Computed values

| Crystal | Symmetry | Functional | Plasma frequency along the b axis [eV] | Unscreened plasma frequency along c [eV] | r2SCAN mean in-plane plasma frequency ωp,∥ [eV] |
|---|---|---|---|---|---|
| SbTe | P-3m1, no. 164 | DFT (r2SCAN) | 0.51 | 0.28 | 0.51 |